Calculations on LaRh$_6$Sn$_4$ (P-6m2, hexagonal) with r²SCAN yield a rigidity modulus of 53.0 GPa, an elastic modulus of 143 GPa, a Poisson ratio (ν) of 0.35, a calculated density of 10.1 g/cm^3, a B of 157 GPa and a universal anisotropy index A^U of 0.19.
With r²SCAN, we obtain for ZrTiSb2 (P21) a wavelength of the reflectance dip of 480 nm and a reflectivity at the bottom of the spectral dip of 44 %.
With HSE, we obtain for CaGa6Te10 (C2) a calculated lowest direct bandgap of 1.85 eV, a calculated fundamental gap including spin–orbit effects of 1.42 eV and a calculated direct band gap with SOC of 1.65 eV.
Calculations on TiPdBi (I4/mmm) with r²SCAN yield a DOS at E$_F$ with SOC of 0.59 per eV per atom.
With r²SCAN, we obtain for YNiCu2 (R3m) a partial DOS of Y 4d states at E$_F$ per eV and Y atom of 0.67, a partial DOS of Ni 3d states at E$_F$ per eV and Ni atom of 0.51 and a partial DOS of Cu 3d states at E$_F$ per eV and Cu atom of 0.12.
Calculations on electrons in AsS2 (C2) with r2SCAN + spin-orbit coupling yield a thermopower S with 1e+18 carriers/cm³ at 300 K of -513 uV/K, a thermopower S with 1e+19 carriers/cm³ at 300 K of -319 uV/K, a thermopower S with 1e+20 carriers/cm³ at 300 K of -154 uV/K and a thermopower S with 1e+21 carriers/cm³ at 300 K of -73 uV/K.
With r²SCAN, we obtain for Sc$_2$NiRu (P4/mmm, tetragonal) a minimum Sc–Ni interatomic distance of 2.75 Å and a minimum Sc–Ru interatomic distance of 2.75 Å.
With r²SCAN, we obtain for Fe$_5$BGe$_2$ (I4/mcm, tetragonal) (+3% equibiaxial strain in (100), other strain components zero) a magnetization M of 1.5 Bohr magnetons per atom.